Computed values

Task: estimate the r2SCAN result for Li<sub>2</sub>TiSiO<sub>5</sub> [P1].
Answer: unit-cell volume 180.2 Å³, number of atoms in the cell 18 and volume per atom 10.01 Å³

Q: What does Stillinger-Weber (force field) give for zinc-blende HgSe?
A: The volume of the unit cell (8 atoms) is 225.2 Å³.

Task: estimate the r2SCAN result for CsNaZn2P2 [P-3m1].
Answer: volume of the conventional unit cell 143.3 Å³ and number of formula units Z 1

Q: What does rVV10 give for GeBi2Ga2Se7 [P-3m1]?
A: The conventional cell volume (Z = 1) is 310.6 Å³ and the volume per atom is 25.89 Å³.

Task: estimate the PBEsol result for Rb<sub>2</sub>RuO<sub>2</sub>Cl<sub>4</sub> [I4/mmm].
Answer: unit cell volume 457.4 Å³, number of atoms in the cell 18 and volume per atom 25.41 Å³

Task: estimate the vdW-DF3-opt2 result for Ta<sub>2</sub>Se<sub>3</sub>S<sub>3</sub> [P2<sub>1</sub>/m].
Answer: cell volume 320.5 Å³ and number of formula units Z 2

Q: What does r2SCAN+rVV10 give for Zn<sub>2</sub>SnO<sub>4</sub> [P4<sub>1</sub>22]?
A: The unit cell volume (Z = 4) is 321.2 Å³.

Task: estimate the PET-OMat-S (machine-learned potential) result for Mn<sub>2</sub>Fe<sub>4</sub>CoNi<sub>5</sub> [Pmm2].
Answer: volume of the unit cell 133.0 Å³ and number of atoms in the cell 12

Q: What does SCAN give for zinc-blende AlAs [F-43m]?
A: The unit cell volume (8 atoms) is 182.7 Å³.

Task: estimate the PBEsol result for Ag<sub>8</sub>Au<sub>2</sub>Sn<sub>2</sub>BiSb<sub>3</sub> [Fmm2].
Answer: cell volume V 1289 Å³, number of atoms in the cell 64 and volume per atom 20.15 Å³

Task: estimate the SevenNet-l3i5 (machine-learned potential) result for In<sub>2</sub>GaYN<sub>4</sub> [Pm].
Answer: unit cell volume (Z = 1) 123.3 Å³

Q: What does PBE give for CaCu5-type YCo<sub>5</sub>?
A: The unit cell volume (Z = 1) is 82.48 Å³ and the volume per atom is 13.75 Å³.

Task: estimate the SevenNet-l3i5 (machine-learned potential) result for SrRuO<sub>3</sub> [Imma].
Answer: unit-cell volume 251.9 Å³ and number of atoms in the cell 20

Q: What does r2SCAN give for chalcopyrite AgInSe<sub>2</sub> [I-42d]?
A: The unit cell volume (Z = 4) is 449.3 Å³.

Task: estimate the HSE06 result for SrMgGa<sub>3</sub> [I-4m2].
Answer: unit-cell volume (Z = 2) 222.9 Å³ and volume per atom 22.29 Å³

Task: estimate the r2SCAN result for MoIr [P4/mmm].
Answer: conventional cell volume (2 atoms) 29.50 Å³

Task: estimate the PET-OMAD-S (machine-learned potential) result for LiNbO3-type MgSnO<sub>3</sub>.
Answer: unit-cell volume (hexagonal axes) 336.1 Å³ and number of formula units Z 6

Q: What does SevenNet-l3i5 (machine-learned potential) give for Mg2SiO4 [Fd-3m]?
A: The cell volume V is 540.8 Å³ and the number of atoms in the cell is 56.

Task: estimate the r2SCAN result for Hf3Nb3Si2 [R-3].
Answer: volume of the unit cell (hexagonal axes) 860.2 Å³ and number of formula units Z 6

Task: estimate the r2SCAN result for Ca<sub>2</sub>Zn<sub>5</sub>Ge<sub>3</sub> [Ibam].
Answer: unit cell volume 745.2 Å³ and number of formula units Z 4

Q: What does LAK give for CaC<sub>2</sub> [I4/mmm]?
A: The unit cell volume is 96.90 Å³, the number of formula units Z is 2 and the volume per atom is 16.15 Å³.

Task: estimate the r2SCAN+rVV10 result for ordered Rb0.5K1.5PdC2 [Pm].
Answer: unit cell volume 241.2 Å³ and number of atoms in the cell 10

Q: What does r2SCAN give for Tl4HClBr2 [P2/m]?
A: The cell volume V (Z = 1) is 253.6 Å³.

Q: What does r2SCAN+rVV10 give for β-GaSe?
A: The unit-cell volume is 195.9 Å³ and the number of formula units Z is 4.

Q: What does PBEsol give for NaLiTe [F-43m]?
A: The unit-cell volume (Z = 4) is 329.3 Å³.

Task: estimate the HSE06 result for Sn5Te6 [R-3m].
Answer: unit cell volume (hexagonal axes, Z = 3) 1068 Å³

Q: What does r2SCAN give for LuAg2In [Fm-3m]?
A: The volume of the unit cell is 322.9 Å³ and the number of formula units Z is 4.

Q: What does r2SCAN give for MnFeB<sub>2</sub> [P2<sub>1</sub>/m]?
A: The cell volume V (8 atoms) is 66.00 Å³.

Task: estimate the HSE06 result for BaCaAl<sub>4</sub>O<sub>8</sub> [Imm2].
Answer: cell volume V (28 atoms) 369.0 Å³

Task: estimate the r2SCAN result for InSiO<sub>3</sub> [P-31m].
Answer: cell volume V 135.5 Å³, number of atoms in the cell 10 and volume per atom 13.55 Å³

Task: estimate the PBEsol result for SrSnGe2 [P4/mmm].
Answer: unit-cell volume (4 atoms) 93.08 Å³

Q: What does r2SCAN give for HfTi<sub>2</sub>O<sub>6</sub> [P4<sub>2</sub>/mnm]?
A: The unit-cell volume is 199.6 Å³ and the number of formula units Z is 2.